{"compound": "zinc-blende SrO", "experiment": "SrO (Fm-3m): band gap 5.8 eV", "method": "HISS", "calculated VBM–CBM gap [eV]": 4.57}
{"compound": "NbMo2SiC4", "space_group": "P3m1", "method": "hybrid DFT (HSE06)", "cell volume per atom [Å3/atom]": 12.1}
{"compound": "AgPdSe2", "space_group": "R-3m", "method": "DFT (r2SCAN)", "second-order elastic constant C11 [GPa]": 126, "second-order elastic constant C12 [GPa]": 65.0, "second-order elastic constant C13 [GPa]": 74.4, "second-order elastic constant C33 [GPa]": 103, "second-order elastic constant C44 [GPa]": 21.3, "second-order elastic constant C14 [GPa]": 11.4}
{"compound": "PdCu4Ge", "space_group": "C2/m", "method": "DFT (r2SCAN)", "unsigned quadrupole coupling constant (QCC) of Ge [MHz]": 14.6, "Ge NQR frequency ν_NQR (highest line) [MHz]": 2.24}
{"compound": "MnFePd6", "space_group": "P4/mmm", "method": "DFT (r2SCAN)", "second-order elastic constant C11 [GPa]": 228, "second-order elastic constant C12 [GPa]": 149, "second-order elastic constant C13 [GPa]": 148, "second-order elastic constant C33 [GPa]": 230, "second-order elastic constant C44 [GPa]": 93.7, "second-order elastic constant C66 [GPa]": 93.2}
{"compound": "ZnNi2F6", "space_group": "P42/mnm", "system": "at 300 K", "method": "r2SCAN+U", "frequency at which the normalised accumulated lattice thermal conductivity for 100 nm crystallites reaches 50% [cm-1]": 100, "frequency at which the normalised accumulated lattice thermal conductivity for 100 nm crystallites reaches 90% [cm-1]": 212}
{"compound": "Ag8PdGa7O16", "space_group": "C2/m", "method": "hybrid DFT (HSE06)", "net spin moment [μ_B/atom]": 0.00}
{"compound": "rock-salt RbF", "space_group": "Fm-3m", "experiment": "C44 9.1 GPa (rock salt, single crystal)", "method": "AM05", "elastic modulus C33 [GPa]": 48.0, "elastic modulus C44 [GPa]": 11.3, "elastic modulus C66 [GPa]": 11.3}
{"compound": "HfS3 on GaS", "method": "HSE06 with r2SCAN's spin-orbit shift", "calculated energy gap of GaS [eV]": 3.297, "calculated energy gap of HfS3 [eV]": 1.937}
{"compound": "ScZrRh2", "space_group": "Fm-3m", "method": "hybrid DFT (HSE06)", "mean density of states in a window of roughly ±0.2 eV centred on EF [states/eV per atom]": 0.672, "mean Fermi velocity ⟨vF⟩ [10⁵ m/s]": 5.054, "elastic modulus C11 [GPa]": 138.8, "elastic modulus C12 [GPa]": 180.4, "elastic modulus C44 [GPa]": 55.20}
{"compound": "NaScCrCl6", "space_group": "C2/c", "method": "r2SCAN+U+rVV10", "E_f [eV atom⁻¹]": -1.99}
{"compound": "Ca2MnTiO6", "space_group": "P21/c", "system": "at 300 K", "method": "r2SCAN+U", "intragrain lattice thermal conductivity along a for a grain size of 100 nm [W/m·K]": 5.0, "lattice thermal conductivity κL of an individual 100 nm crystallite along the b axis [W/m·K]": 5.0, "c-axis lattice thermal conductivity of a single 100 nm grain [W/m·K]": 5.2}
{"compound": "Th3As2N2", "space_group": "C2/m", "method": "DFT (r2SCAN)", "energy above hull (E_hull) [meV atom⁻¹]": 0.0, "atomisation energy per atom [eV atom⁻¹]": 6.53, "density ρ [g/cm^3]": 9.18, "ΔEf with SOC [eV atom⁻¹]": -1.801}
{"compound": "RbSrCl2Br", "space_group": "P4/mbm", "system": "(100) surface, 7.6 Å film", "method": "evGW0@r2SCAN", "remark": "doubtful", "calculated smallest direct gap [eV]": 8.393}
{"compound": "NiIr2Pd", "space_group": "R-3m", "method": "DFT (r2SCAN)", "EFG asymmetry parameter η at the Ni site": 0.00, "Vzz(Pd) [×10²¹ V/m²]": 2.13, "EFG asymmetry parameter η at the Pd site": 0.00}
{"compound": "LaNi4Al", "space_group": "Cmmm", "method": "DFT (r2SCAN)", "D(EF) [per eV per atom]": 0.37}
{"compound": "Y4AlSi3", "space_group": "Pmm2", "method": "DFT (r2SCAN)", "second-order elastic constant C11 [GPa]": 173, "second-order elastic constant C12 [GPa]": 59.6, "second-order elastic constant C13 [GPa]": 27.3, "second-order elastic constant C22 [GPa]": 151, "second-order elastic constant C23 [GPa]": 43.8, "second-order elastic constant C33 [GPa]": 187}
{"compound": "NbOI3", "space_group": "C2", "method": "HSE06+SOC", "intrinsic S at T = 900 K (DOS scattering model) [uV/K]": 787}
{"compound": "Pb2ZrTiN4", "space_group": "P4mm", "system": "on the lattice of Ba2ZrTiN4", "method": "r2SCANh", "calculated VBM–CBM gap [eV]": 1.16}
{"compound": "Cu2InGaTe2Se2", "space_group": "C2", "system": "electrons", "method": "HSE06+SOC", "peak thermoelectric power factor per relaxation time at 300 K [×10¹⁰ W/(m K² s)]": 2.2, "peak thermoelectric power factor per relaxation time at 600 K [×10¹⁰ W/(m K² s)]": 8.0, "peak thermoelectric power factor per relaxation time at 900 K [×10¹⁰ W/(m K² s)]": 17}
{"compound": "GaSnTaS5", "space_group": "P-3", "method": "r2SCAN+rVV10", "net spin moment [μ_B/atom]": 0.00}
{"compound": "AgCu2PS4", "space_group": "Pmn21", "system": "neodymium replacing silver, in the growth that favours it most", "method": "r2SCAN with HSE06 band edges", "remark": "further charges may be stable", "defect formation energy of the +2 charge state for EF at the valence band edge [eV]": 0.71, "defect formation energy of the +1 charge state for EF at the valence band edge [eV]": 1.88, "defect formation energy of the 0 charge state for EF at the valence band edge [eV]": 3.04}
{"compound": "Pd4AgAl", "space_group": "C2/m", "method": "DFT (r2SCAN)", "net spin moment [μ_B/atom]": 0.00}
{"compound": "Na5NbS4Cl2", "space_group": "Amm2", "method": "r2SCAN+rVV10", "unsigned quadrupole coupling constant (QCC) of Cl [MHz]": 3.33, "Cl NQR frequency ν_NQR (highest line) [MHz]": 1.75}
{"compound": "K2Cd(N3)4", "space_group": "C2/m", "method": "r2SCAN+SOC", "spin splitting ΔEVB [meV]": 0.00, "valence-band spin-splitting constant [eV Å]": 0.00, "conduction band spin-splitting energy [meV]": 0.00, "conduction band spin splitting parameter αc [eV Å]": 0.00}
{"compound": "Cs3HgMn2Cl9", "space_group": "R-3m", "method": "r2SCAN+U+rVV10", "energy above hull (E_hull) [meV atom⁻¹]": 9, "density ρ [g/cm^3]": 4.05, "ΔEf with SOC [eV atom⁻¹]": -1.788}
{"compound": "NiSi", "space_group": "Pmmn", "system": "dilute limit of As doping", "method": "DFT (r2SCAN)", "remark": "it replaces Si; with a chemical potential of -0.16 eV for the replaced atom", "heat of solution with respect to the pure elemental solute [eV]": 1.09}
{"compound": "Hf2ZrNbN4", "space_group": "R-3m", "system": "(11-20) surface, 7.9 Å film", "method": "DFT (PBEsol)", "mean density of states in a window of roughly ±0.2 eV centred on EF [states/eV per atom]": 0.492}
{"compound": "LaIrBr", "space_group": "P-3m1", "method": "r2SCAN+rVV10", "⟨V_Bader⟩(La) [Å3]": 21.9, "⟨V_Bader⟩(Ir) [Å3]": 23.8, "⟨V_Bader⟩(Br) [Å3]": 40.4}
{"compound": "Al5InAs6", "space_group": "P-31m", "method": "PBEsol+D3(BJ)", "cell volume per atom [Å3/atom]": 18.3}
{"compound": "Y3GaS6", "space_group": "Cmc21", "method": "r2SCAN with HSE06 band edges", "p-type doping limit above the VBM [eV]": 0.42, "n-type Fermi-level limit below the conduction band edge [eV]": 0.36}
{"compound": "Tl2H2TeSe", "space_group": "P-1", "method": "HSE06+D3", "density ρ [g/cm^3]": 5.984, "mean nearest-neighbor separation [Å]": 2.090, "a [Å]": 4.304, "cell parameter along the b axis [Å]": 7.417, "lattice constant c [Å]": 11.49, "Se–neighbour distance averaged over the 9 closest atoms [Å]": 3.376}